Task: estimate the PET-MAD-S 1.6 (machine-learned potential) result for BeSO₄ (I4̄, #82).
Answer: unit cell volume 139.8 Å³ and number of atoms in the cell 12

Task: estimate the DFT (r2SCAN) result for ScIr₂Ga₄ (R3̄m, #166).
Answer: unit cell volume (hexagonal axes, Z = 3) 336.4 Å³ and volume per atom 16.02 Å³